Calculated properties

Compound & Space group & Theory & Result \\
\hline
barium gadolinium niobate (Ba2GdNbO6) & No. 87 & PBE & unit-cell volume 312.4 Å³; number of formula units Z 2 \\
PdAg & No. 59 & PET-OMAD-S (machine-learned potential) & unit cell volume 62.00 Å³; number of atoms in the cell 4; volume per atom 15.50 Å³ \\
TiGe2F6 & No. 12 & r²SCAN+D4 & unit cell volume (18 atoms) 291.8 Å³; volume per atom 16.21 Å³ \\
VTa2NbC4 & R3m & PBEsol & unit cell volume (hexagonal axes, 24 atoms) 250.5 Å³; volume per atom 10.44 Å³ \\